First-principles data

GGA-PBE run on tetragonal Co2Mn2C [P4/mmm] finished: volume of the unit cell = 53.45 Å³, number of atoms in the cell = 5
r²SCAN run on tetragonal HgZr5 [P4/mmm] finished: volume of the unit cell (Z = 1) = 136.2 Å³